DFT results

Compound & Space group & Method & Remark & Result \\
\hline
hexagonal titanium(II) chloride (TiCl$_{2}$) & P6$_{3}$/mmc & optB86b-vdW & - & volume of the unit cell (6 atoms) 114.1 Å³ \\
Ruddlesden–Popper Sr3Ti2O7 & I4/mmm & DFT (r2SCAN) & - & volume of the unit cell (24 atoms) 311.3 Å³ \\
Mg2GeO4 & Fd-3m & DFT (PBEsol) & - & volume of the unit cell 563.7 Å³; number of atoms in the cell 56 \\
tetragonal MgSnP$_{2}$ & I$\bar{4}$2d & PBE+D3 & - & volume of the unit cell 404.6 Å³; number of formula units Z 4 \\
tetragonal CaRhN & P4/mmm & HSEsol & - & volume of the unit cell 47.21 Å³; number of atoms in the cell 3 \\
monoclinic Sc$_{2}$Al$_{3}$InN$_{6}$ & C2/m & PET-MAD-S 1.6 (machine-learned potential) & - & volume of the unit cell (24 atoms) 244.3 Å³ \\
rhombohedral KTiPI & R3m & DFT (LDA) & - & volume of the unit cell (hexagonal axes, 12 atoms) 299.7 Å³ \\
tetragonal Ti$_{2}$CuAs$_{4}$ & P$\bar{4}$m2 & DFT (LDA) & - & volume of the unit cell (7 atoms) 114.1 Å³ \\
monoclinic Ge$_{2}$TeSe$_{6}$ & C2/m & r2SCAN+rVV10 & - & volume of the unit cell (18 atoms) 443.7 Å³ \\
rhombohedral InAlSb$_{2}$ & R3m & DFT (r2SCAN) & - & volume of the unit cell (hexagonal axes) 387.2 Å³; number of formula units Z 3; volume per atom 32.27 Å³ \\
rhombohedral Hg$_{2}$Zn$_{3}$SeTe$_{4}$ & R3m & PET-OMAD-S+D3(BJ) (machine-learned potential) & - & volume of the unit cell (hexagonal axes) 851.5 Å³; number of atoms in the cell 30 \\
BaCa2Sb2 & P-3m1 & r2SCAN+rVV10 & - & volume of the unit cell (5 atoms) 192.5 Å³ \\
hexagonal Mo$_{4}$AlGeC$_{2}$ & P$\bar{6}$m2 & PET-OMat-S (machine-learned potential) & - & volume of the unit cell (8 atoms) 107.2 Å³ \\
tetragonal Mn$_{6}$SiGeC$_{2}$ & I$\bar{4}$2m & hybrid DFT (HSE06) & doubtful & volume of the unit cell 281.1 Å³; number of formula units Z 2; volume per atom 14.06 Å³ \\
Heusler Rh2MnSn & Fm-3m & OFR2 & - & volume of the unit cell (Z = 4) 239.2 Å³ \\
Sc4Co2RhGa & R-3m & DFT (r2SCAN) & - & volume of the unit cell (hexagonal axes, Z = 3) 404.2 Å³ \\